When ReFePd in P3m1 is calculated with PET-OMat-S (machine-learned potential) (remark: not the ground state), the cell volume is 40.65 Å³ and the number of atoms in the cell is 3.
We ran r2SCAN+rVV10 on CaZnSiO₄·H₂O in Cc, monoclinic and found that its cell volume is 422.0 Å³ and its number of formula units Z is 4.
We ran r2SCAN on Li₄GeO₅ in P2₁, monoclinic and found that its cell volume is 204.0 Å³ and its number of atoms in the cell is 20.
When RhPtZn3Sn2 in P63/mmc is calculated with r2SCAN, the cell volume is 248.6 Å³ and the number of formula units Z is 2.
When NbS₂ in P6₃/mmc, hexagonal is calculated with rVV10, the cell volume is 236.8 Å³, the number of formula units Z is 4 and the volume per atom is 19.73 Å³.
When ZrHfN₂ in P6₃/mmc, hexagonal is calculated with r2SCAN, the cell volume is 95.04 Å³ and the number of formula units Z is 2.
We ran r2SCAN on Cd2BeS2Te in I-4m2 and found that its cell volume is 288.4 Å³, its number of atoms in the cell is 12 and its volume per atom is 24.04 Å³.
When Zn₂AgMgTe₄ in Ama2, orthorhombic is calculated with HSE06, the cell volume is 984.4 Å³ and the number of atoms in the cell is 32.
We ran r2SCAN+rVV10 on GeH₄ in I4₁, tetragonal and found that its cell volume is 382.0 Å³ and its number of atoms in the cell is 40.
We ran PET-OMat-S (machine-learned potential) on IrPtSi in F-43m, cubic and found that its cell volume is 183.3 Å³, its number of atoms in the cell is 12 and its volume per atom is 15.28 Å³.
We ran HSE06 on pyrite-type CdO₂ and found that its cell volume is 150.4 Å³, its number of formula units Z is 4 and its volume per atom is 12.53 Å³.
We ran PBE on UAu2Cd2 in I4/mmm and found that its cell volume (Z = 2) is 229.5 Å³.